| crystal | space group | case | functional | remark | highest zone-center phonon frequency [cm-1] |
|---|---|---|---|---|---|
| TaWSe3Te | P3m1, No. 156 | (0001) plane strained biaxially by +1.5% | r2SCAN+rVV10 | without LO-TO splitting | 287 |